1. amorphous La2O3, Nb on La's site, mean over sites: hybrid DFT (HSE06) (remark: this method failed its lab check; a learned potential made the glass) transition level ε(2+/0) measured from the VBM 3.83 eV, transition level ε(2+/0) measured down from the CBM 0.93 eV, transition level ε(+/-) measured from the VBM 4.01 eV, transition level ε(+/-) measured down from the CBM 0.75 eV
2. wurtzite aluminum nitride in P6_3mc, (Sc_Al + V_Al) complex: PBE0 (remark: Sc_Al–v_Al can rearrange into a lower defect) transition level ε(+/0) measured from the VBM 1.32 eV, acceptor ionization energy (0/-) 2.16 eV, transition level ε(-/2-) measured from the VBM 2.81 eV, transition level ε(2-/3-) measured from the VBM 3.15 eV
3. glassy germanium-oxygen (33.3 at.% Ge and 66.7 at.% O), point defect Mo_Ge, averaged over sites: hybrid DFT (HSE06) (remark: this method failed its lab check; a learned potential made the glass) transition level ε(2+/+) measured from the VBM 2.00 eV, transition level ε(2+/+) measured down from the CBM 3.22 eV, transition level ε(+/0) measured from the VBM 3.62 eV, donor ionization energy (+/0) 1.60 eV, acceptor ionization energy (0/-) 4.91 eV, transition level ε(0/-) measured down from the CBM 0.31 eV
4. amorphous SnO2, Si on Sn's site, mean over sites: DFT (r2SCAN) (remark: the same calculation in HSE06 failed its lab check; a learned potential made the glass; only 1 of 6 sites gave a value) acceptor ionization energy (0/-) 2.33 eV, transition level ε(-/2-) measured from the VBM 1.59 eV
5. low quartz (silica), (Zr_Si + Na_i) complex: hybrid DFT (HSE06) (remark: the host may rearrange around Zr_Si–Na_i(-1)) transition level ε(+/-) measured from the VBM 6.31 eV, transition level ε(+/-) measured down from the CBM 1.47 eV
6. monoclinic Cu2CdGeTe3S in Cm, point defect F_Te, 2a site at (0.63, 0, 0.19): r2SCAN+rVV10 with HSE06 band edges transition level ε(+/-) measured from the VBM 0.46 eV, transition level ε(+/-) measured down from the CBM 0.29 eV
7. defect chalcopyrite HgAl2Se4 in I-4, point defect Se_Hg: hybrid DFT (HSE06) transition level ε(2+/+) measured from the VBM 0.28 eV, transition level ε(2+/+) measured down from the CBM 2.13 eV, transition level ε(+/0) measured from the VBM 0.74 eV, donor ionization energy (+/0) 1.67 eV, transition level ε(0/2-) measured from the VBM 1.92 eV, transition level ε(0/2-) measured down from the CBM 0.49 eV
8. monoclinic hafnium oxide in P2_1/c, (C_O + Nb_Hf) complex: hybrid DFT (HSE06) (remark: C_O–Nb_Hf(+7) may not be converged; C_O–Nb_Hf(+5) may not be converged) transition level ε(7+/5+) measured from the VBM 1.88 eV, transition level ε(7+/5+) measured down from the CBM 3.81 eV